Formula; Symmetry; Theory; Result
Sr₃Pd₄Sn₄; Immm; r2SCAN; "mean net atomic charge of Sr from Bader analysis 1.43 e; mean net atomic charge of Pd from Bader analysis -0.89 e; mean net atomic charge of Sn from Bader analysis -0.18 e"
Sc5CoBi2; Pbam; r2SCAN; "mean net atomic charge of Sc from Bader analysis 1.35 e; mean net atomic charge of Co from Bader analysis -2.89 e; mean net atomic charge of Bi from Bader analysis -1.94 e"
ScW2Al4; I4/mmm; r2SCAN; "mean net atomic charge of Sc from Bader analysis 1.50 e; mean net atomic charge of W from Bader analysis -2.72 e; mean net atomic charge of Al from Bader analysis 0.98 e"
Zr₃Co₂; Immm; r2SCAN; "mean net atomic charge of Zr from Bader analysis 1.09 e; mean net atomic charge of Co from Bader analysis -1.64 e"
AlSnSbO₆; P-31c; r2SCAN; "mean net atomic charge of Al from Bader analysis 2.59 e; mean net atomic charge of Sn from Bader analysis 2.65 e; mean net atomic charge of Sb from Bader analysis 3.10 e; mean net atomic charge of O from Bader analysis -1.39 e"
Mg₂Ir₃PtSi₄; P-4m2; r2SCAN; "mean net atomic charge of Mg from Bader analysis 1.65 e; mean net atomic charge of Ir from Bader analysis -2.36 e; mean net atomic charge of Pt from Bader analysis -1.40 e; mean net atomic charge of Si from Bader analysis 1.30 e"
Cs2LiAgF6; P-3m1; r2SCAN; "mean net atomic charge of Cs from Bader analysis 0.94 e; mean net atomic charge of Li from Bader analysis 0.91 e; mean net atomic charge of Ag from Bader analysis 1.50 e; mean net atomic charge of F from Bader analysis -0.71 e"
In₃PuS₆; P2₁/m; r2SCAN; "mean net atomic charge of In from Bader analysis 1.44 e; mean net atomic charge of Pu from Bader analysis 1.84 e; mean net atomic charge of S from Bader analysis -1.03 e"